Computed values

According to vdW-DF2, hexagonal PtSe2 (platinum diselenide) [#194] (remark: doubtful: it includes the strain energy of another functional's geometry) has a ΔE (vs. P21/c phase) of 293.1 meV per atom.